{"compound": "B2Pt3", "space_group": "Imma", "method": "PET-OMat-S (machine-learned potential)", "frequency of the lowest Γ-point optical mode (negative values denote imaginary frequencies) [cm-1]": -47.09}